Simulation summary

Crystal, Space group, Functional, Bulk modulus B0 [GPa]
Mg₂Y₂HgAu₃, "I4mm, no. 107", DFT-PBEsol, 78